1. CaMn4Ni3O12 (space group Im-3, no. 204): r2SCAN+U conventional cell volume (40 atoms) 377.2 Å³, volume per atom 9.430 Å³
2. BiGaInP (space group P3m1, no. 156): WC unit cell volume (Z = 1) 113.2 Å³
3. Cu (space group I4/mmm, no. 139): MACE-MPA-0 (machine-learned potential) conventional cell volume (2 atoms) 24.24 Å³
4. N3ScZr2 (space group C2/m, no. 12): r2SCAN meta-GGA volume of the unit cell (24 atoms) 283.7 Å³, volume per atom 11.82 Å³